First-principles data

B3 MgS
functional: a model fitted to full electron-phonon transport (PBEsol, on bands fitted to HSE06's, with spin-orbit coupling)
best power factor with holes, as a mean over directions, by a model fitted to full matrix elements: 8.2 μW/(cm K²)

1T-PtS2, carriers: holes
functional: a model fitted to full electron-phonon transport (PBEsol, on bands fitted to HSE06's, with spin-orbit coupling)
best power factor with holes, as a mean over directions, by a model fitted to full matrix elements: 19 μW/(cm K²)